CoPt₇ in No. 225 / r²SCAN / net spin moment 0.59 μB/atom